{"formula": "wurtzite ZnTe", "sg": "P63mc", "xc": "strained cells' levels (r²SCAN, without spin-orbit coupling)", "electrons' deformation potential [eV]": 7.3}
{"formula": "CaHgCd2Se4", "sg": "I-42m, no. 121", "xc": "strained cells' levels (r²SCAN, without spin-orbit coupling)", "electrons' deformation potential [eV]": 3.3}
{"formula": "ordered MgSnAs0.5P1.5", "sg": "C2, no. 5", "xc": "strained cells' levels (r²SCAN, without spin-orbit coupling)", "electrons' deformation potential [eV]": 4.3}
{"formula": "ordered PbSn0.5Ge0.5Te2", "sg": "Cm, no. 8", "case": "temperature: 600, bands: hse06, carriers: electrons, doping: 19", "xc": "strained cells' levels (r²SCAN, without spin-orbit coupling)", "electrons' deformation potential [eV]": 3.5}
{"formula": "MgSb2Te4", "sg": "R-3m, no. 166", "case": "temperature: 300, bands: hse06, carriers: electrons, doping: 19", "xc": "strained cells' levels (r²SCAN, without spin-orbit coupling)", "electrons' deformation potential [eV]": 2.1}
{"formula": "chalcopyrite zinc tin diarsenide", "case": "temperature: 300, bands: hse06, carriers: electrons, doping: 19", "xc": "strained cells' levels (r²SCAN, without spin-orbit coupling)", "electrons' deformation potential [eV]": 6.5}